Computed values

Q: What does r²SCAN give for Ir4SiGe [Pmn21]?
A: The elastic-constant Debye temperature TD is 343.3 K.

Q: What does HSE give for Cu2ZnSiTe2Se2 [C2]?
A: The calculated VBM–CBM gap is 1.4 eV.

Task: estimate the r²SCAN result for MnFeCo2 [P4/mmm].
Answer: Mn 3d PDOS per atom integrated over occupied states 5.8, occupied Mn 3d band center relative to the Fermi level -1.80 eV, Fe 3d PDOS per atom integrated over occupied states 6.7, occupied Fe 3d band center relative to the Fermi level -2.76 eV, Co 3d PDOS per atom integrated over occupied states 7.8 and occupied Co 3d band center relative to the Fermi level -1.94 eV

Task: estimate the r2SCAN+U result for LaCrIrO6 [P-31c, trigonal] (at 600 K).
Answer: phononic part of the thermal conductivity 2.4 W/(m·K), isotopically pure κph 2.4 W/(m·K), lattice thermal conductivity κL for 100 nm grains 2.1 W/(m·K), lattice thermal diffusivity 0.80 mm²/s, volumetric heat capacity at constant volume 2.93 MJ/(m³ K) and heat-capacity-weighted anharmonic linewidth (% of frequency) 3.0

Task: estimate the r²SCAN result for a Hf(Si)-Si(N) pair in β-trisilicon tetranitride [P6_3/m, hexagonal] (remark: Hf_Si–Si_N(+3) may not be converged).
Answer: trap level Et − Ev (+3/+1) 1.00 eV

Q: What does r2SCAN+U give for cerous arsenate [I4_1/amd, tetragonal]?
A: The formation enthalpy is -2.7 eV/atom.

Task: estimate the r²SCAN result for Y2Ni3Ru [R-3m, rhombohedral].
Answer: plasma energy 3.38 eV, root-mean-square Fermi velocity 3.13 ×10⁵ m/s, ρ0λ product 14.3 ×10⁻¹⁶ Ω m², smallest principal plasma frequency 3.26 eV, maximum plasma frequency 3.61 eV and ρλ along the most favorable axis 11.7 ×10⁻¹⁶ Ω m²

Task: estimate the r2SCAN+rVV10 result for NaHgNpCl6 [P312].
Answer: electron density-of-states effective mass 0.73 mₑ, Nc at 300 K 1.6e+19 cm^-3, energy separation to the next conduction band of the same spin 0.93 eV, energy offset to the CBM of the other spin channel 0.24 eV, effective hole mass 10 mₑ and hole DOS mass mdh 7.7 mₑ

Q: What does r²SCAN give for Mo2CrMn3 [R-3m, rhombohedral] (+1% biaxial strain in the (0001) plane, other dimensions held)?
A: The mean density of states in a window of roughly ±0.2 eV centred on EF is 1.383 states/eV per atom, the strain energy is 5.010 meV atom⁻¹ and the average in-plane stress (σxx + σyy)/2 (tensile > 0) is 6.247 GPa.

Q: What does r²SCAN give for CuAlSeS [Cc, monoclinic]?
A: The elastic constant C11 is 131 GPa, the elastic constant C12 is 39.2 GPa, the elastic constant C13 is 66.5 GPa, the elastic constant C22 is 131 GPa, the elastic constant C23 is 66.8 GPa and the elastic constant C33 is 111 GPa.

Task: estimate the r²SCAN result for the (010) face of YAlSi [Cmcm, orthorhombic] (terminated by Y over Si).
Answer: surface energy 1.5 J m-2

Task: estimate the PBEsol+DMFT result for CoAuSn4 [P4/mmm].
Answer: largest local d moment surviving at long times in the paramagnet 0.144 μB, max. d-shell μ_inst 1.362 μB and quasiparticle mass enhancement 1.198

Q: What does r²SCAN give for the (11-20) surface of delafossite YCuO2 [R-3m] (ending in YCuO2 over YCuO2, from the bulk band edges)?
A: The surface electron affinity χ is 1.2 eV.

Task: estimate the GGA-PBEsol result for In4As2NP [Cm, monoclinic] (at 2 GPa) (remark: without LO-TO splitting).
Answer: top zone-centre optical mode 469 cm^-1

Task: estimate the r2SCAN+rVV10 result for C18H20N8O2Pd [P-1, triclinic].
Answer: conduction-band effective mass 5.60 mₑ

Task: estimate the PET-OMat-S (machine-learned potential) result for InY2Pd3 [P4/mmm, tetragonal].
Answer: GH 32.07 GPa, E_VRH 86.10 GPa, single-crystal elastic constant C11 120.5 GPa, single-crystal elastic constant C12 78.07 GPa, single-crystal elastic constant C13 70.70 GPa and single-crystal elastic constant C33 139.6 GPa

Q: What does r²SCAN give for FeSeS [Pmn2_1, orthorhombic]?
A: The specific heat capacity at constant volume cV (T = 298 K) is 0.388 J/(g K).

Q: What does HSE give for AgSnBi2Te4 [P2/m, monoclinic]?
A: The calculated VBM–CBM gap is 0.0 eV.

Task: estimate the r²SCAN result for Cs2NaInI4 [P2/m, monoclinic].
Answer: average volume per atom 48 Å^3/atom

Q: What does r²SCAN give for the (100) face of Zr8C2N [C2/m, monoclinic] (terminated by Zr over Zr3C)?
A: The mean in-plane tensile surface stress is 1.6 N/m.

Q: What does r²SCAN give for Nb2RhIr3 [Cmmm, orthorhombic]?
A: The electric field gradient Vzz at Nb is 1.64 ×10²¹ V/m², the magnitude of the Nb quadrupole coupling constant is 12.7 MHz, the highest NQR transition frequency for Nb is 2.11 MHz and the electric field gradient Vzz at Rh is 1.27 ×10²¹ V/m².

Task: estimate the r2SCAN+U result for AgMn(PO4)2 [P-1, triclinic].
Answer: K0 33 GPa

Task: estimate the r2SCAN+U result for BaCaFeF7 [P2/c, monoclinic].
Answer: magnetic moment per atom 0.0 μB/atom

Task: estimate the r²SCAN result for Mg2CdZn3Se6 [P3m1].
Answer: reciprocal of the direction-averaged inverse hole effective mass 0.505 mₑ